Calculations on Sn5PoTe4 in R3m with HSE06 with spin-orbit coupling where it matters, at 300 K yield a density-of-states mass of the electrons in HSE06 of 0.23 mₑ.
With HSE06 with spin-orbit coupling where it matters, at 300 K, we obtain for Ge4Te3Se in P2/c a density-of-states mass of the electrons in HSE06 of 0.57 mₑ.